First-principles data

| formula | symmetry | functional | remark | result |
|---|---|---|---|---|
| NaLi3F4 | No. 221 | GGA-PBEsol | - | unit cell volume (8 atoms) 75.33 Å³ |
| LaYPtAu | No. 38 | r²SCAN | - | unit cell volume (8 atoms) 197.8 Å³; volume per atom 24.72 Å³ |
| Hf2ZrVN4 | No. 187 | r2SCAN+D3(BJ)-ATM+SOC | - | unit cell volume 87.34 Å³; number of atoms in the cell 8 |
| GeBi3InSe7 | P3m1 | rVV10 | - | unit cell volume 338.3 Å³; number of atoms in the cell 12; volume per atom 28.19 Å³ |
| Fe3PtNi8 | No. 47 | PET-OMat-S (machine-learned potential) | - | unit cell volume (Z = 1) 137.9 Å³; volume per atom 11.49 Å³ |
| La3Y2LuSe3S3 | Cm | BEEF-vdW | - | unit cell volume (24 atoms) 593.3 Å³ |
| Tl2CdSnSe4 | No. 121 | HSEsol | - | unit cell volume 437.9 Å³; number of formula units Z 2 |
| ScNaTe2 | No. 164 | GGA-PBEsol | - | unit cell volume 112.7 Å³; number of formula units Z 1 |
| Pb2Zn2S3Te | No. 156 | r²SCAN | - | unit cell volume 226.8 Å³; number of formula units Z 1 |
| La2FeAlO6 | No. 87 | r²SCAN | not the ground state | unit cell volume (Z = 2) 230.4 Å³; volume per atom 11.52 Å³ |
| LaScZn2In2 | No. 156 | r²SCAN | - | unit cell volume 137.7 Å³; number of formula units Z 1 |
| D022 TaAl3 | No. 139 | HSE | - | unit cell volume (Z = 2) 125.4 Å³ |